DFT results

formula  symmetry  method  result
Mn2WSi  P4/mmm  r2SCAN  main component V_zz of the EFG tensor at Si -1.85 ×10²¹ V/m²; EFG asymmetry parameter η at the Si site 0.00
ScNiRh2  P4/mmm  r2SCAN  main component V_zz of the EFG tensor at Sc -0.27 ×10²¹ V/m²; EFG asymmetry parameter η at the Sc site 0.00; magnitude of e²qQ/h at the Sc site 1.44 MHz; maximum scandium nuclear quadrupole resonance (NQR) frequency 0.309 MHz; main component V_zz of the EFG tensor at Ni 0.17 ×10²¹ V/m²; EFG asymmetry parameter η at the Ni site 0.00
Ni8As  I4/mmm  r2SCAN  main component V_zz of the EFG tensor at As -0.78 ×10²¹ V/m²; EFG asymmetry parameter η at the As site 0.00; magnitude of e²qQ/h at the As site 5.87 MHz; maximum arsenic nuclear quadrupole resonance (NQR) frequency 2.94 MHz
SiSeS  Cmmm  r²SCAN+rVV10  main component V_zz of the EFG tensor at Si 0.55 ×10²¹ V/m²; EFG asymmetry parameter η at the Si site 0.50; main component V_zz of the EFG tensor at Se -34.2 ×10²¹ V/m²; EFG asymmetry parameter η at the Se site 0.53; main component V_zz of the EFG tensor at S -13.7 ×10²¹ V/m²; EFG asymmetry parameter η at the S site 0.64